DFT results

With r2SCAN+U, we obtain for Fe2SrO4 (#11) a minimum Fe–O interatomic distance of 1.99 Å and a minimum Sr–O interatomic distance of 2.51 Å.
With r2SCAN, we obtain for NiSc2As (#38) a lightness (L*) of 76, an a* value of -4, a CIELAB b* of 3 and a CIE 1976 a,b chroma of 5.
With r2SCAN, we obtain for SnCa2S3 (#164) a calculated derivative of the smallest direct gap with respect to ln V of 0.59 eV and a K of 60.2 GPa.
Calculations on Pt3PdTe4 (#12) with PBEsol yield a lattice constant a of 13.29 Å, a b-axis lattice constant of 4.208 Å, a c of 7.280 Å, a density of 11.71 g/cm³, a mean distance to the closest neighbouring atom of 2.781 Å and an angle β between the conventional lattice vectors a and c of 123.2 degrees.
Calculations on C24H22Cl6N6O4Zn (C2) with HSE06 yield a calculated electronic band gap of 5.22 eV.
Calculations on VMg4O5 (#166) (temperature: 300) with Boltzmann equation in r2SCAN+U (remark: without scattering by spins) yield an average κ_lat (r2SCAN+U, 300 K) of 27.3 W m⁻¹ K⁻¹, a lattice thermal conductivity along the least conductive direction at 300 K (BTE, r2SCAN+U) of 19.62 W m⁻¹ K⁻¹ and a ratio of maximum to minimum directional lattice thermal conductivity at 300 K from the Boltzmann transport equation with r2SCAN+U of 1.59.
With LDA, we obtain for In2YRbI6 (#146) an electron band mass of 1.50 m_e.
With r2SCAN+U, we obtain for ZnV4P6O24 (#2) an electron band mass of 5.10 m_e.
With r2SCAN with HSE06 band edges, we obtain for a film of Be on CdSe (0001) (remark: this method failed a lab check: a barrier's change between two contacts on one III–V crystal; this method failed a lab check: a barrier's change between two nitrides or other such compounds on Si or Ge) a Schottky barrier height for electrons of -0.20 eV and a Schottky barrier height for holes of 1.62 eV.
With r2SCAN+rVV10, we obtain for melt-quenched amorphous In0.47Sn0.31Si0.22O1.765 (remark: a learned potential made the glass) a specific heat capacity in the harmonic approximation at 500 K of 0.481 J/g·K and a specific heat capacity in the harmonic approximation at 600 K of 0.499 J/g·K.
With r2SCAN, we obtain for SrTeWO6 (#143) a calculated electronic band gap of 3.29 eV.
Calculations on Ru5WSi4 (#123) with HSE06 yield a bulk modulus B0 of 306 GPa.
Calculations on Zr13Co2 (P-1) with r2SCAN yield a bare plasma frequency ωpl of 1.89 eV, an RMS Fermi velocity of 1.74 ×10⁵ m/s, a figure of merit ρ0λ of 26.0 ×10⁻¹⁶ Ω m², a lowest plasma frequency ωp of 1.78 eV, a largest intraband plasma frequency of 2.00 eV and a ρ0λ along the best axis of 23.4 ×10⁻¹⁶ Ω m².
With DD-RSH-CAM, we obtain for an O-on-N antisite in MgBa2C6O6N6 (#148) a transition level (-1/+1) above Ev of 5.31 eV, a transition level (-1/+1) below Ec of 2.04 eV, a double acceptor level (-2/-1) above Ev of 7.22 eV and a double acceptor level (-2/-1) below Ec of 0.14 eV.
With r2SCAN+rVV10, we obtain for ordered Rb1.5Na0.5ThS3 (#12) (T = 300 K) a size of cubic forces relative to harmonic forces in per cent for classical thermal motion of 21, a percent 4-phonon contribution to τ⁻¹ of heat-carrying phonons of 9 and a tunnelling contribution as a percentage of thermal conductivity of 7.
With rVV10, we obtain for GaSnNaF6 (#143) a calculated minimum direct energy gap of 4.276 eV.